According to PBEsol, La₅ON₄ (I4/m) has a total spin moment of 0.00 μB/formula unit.